Simulation summary

Within r²SCAN+rVV10, BiKP₂Se₆ in P2₁, no. 4 is found to have an elastic constant (C44) of 17.4 GPa, an elastic constant (C55) of 13.0 GPa, an elastic constant (C66) of 10.7 GPa, an elastic constant (C15) of 1.1 GPa, an elastic constant (C25) of 0.5 GPa and an elastic constant (C35) of 2.7 GPa.
Within r²SCAN+U, CoPtF6 in R-3 is found to have an elastic constant (C11) of 67.9 GPa, an elastic constant (C12) of 11.4 GPa, an elastic constant (C13) of 39.2 GPa, an elastic constant (C33) of 87.4 GPa, an elastic constant (C44) of 45.9 GPa and an elastic constant (C14) of -20.8 GPa.